BaSn₅ [P6/mmm, No. 191] by DFT-HSE06 -> volume of the unit cell 179.1 Å³, number of formula units Z 1
LuIn2Ga [P4/mmm] by PBE+D3(BJ) -> unit cell volume (4 atoms) 86.14 Å³, volume per atom 21.54 Å³
Cs₂Pt₃Se₄ [Fmmm, No. 69] by r2SCAN+rVV10 -> unit cell volume 1026 Å³, number of formula units Z 4
Ag₂CuMg [I4̄m2, No. 119] by PET-OMat-S (machine-learned potential) -> conventional cell volume 131.4 Å³, number of formula units Z 2, volume per atom 16.42 Å³
Pa₂Se₃ [Pnma, No. 62] by DFT-r2SCAN -> volume of the conventional unit cell (20 atoms) 501.0 Å³
BiPbPt₂ [P6̄m2, No. 187] by DFT-r2SCAN -> cell volume 90.88 Å³, number of formula units Z 1
CGe₅Sn₂ [R3m, No. 160] by DFT-r2SCAN -> volume of the conventional unit cell (hexagonal axes) 540.9 Å³, number of formula units Z 3
Ag₄CO₆Si [Pm, No. 6] by SevenNet-0 (machine-learned potential) -> unit cell volume (Z = 1) 157.9 Å³, volume per atom 13.15 Å³
GaO₄V [C2/m, No. 12] by PET-MAD-S 1.6 (machine-learned potential) -> volume of the unit cell 272.6 Å³, number of formula units Z 4
CuAu-I ordered InGaAs2 [P-4m2] by revTPSS -> cell volume 102.5 Å³, number of atoms in the cell 4
SeTe₇V₃W [Pm, No. 6] by rev-vdW-DF2 -> volume of the unit cell 286.6 Å³, number of atoms in the cell 12, volume per atom 23.88 Å³
hexagonal close-packed Rh by DFT-PBEsol -> unit cell volume (2 atoms) 27.34 Å³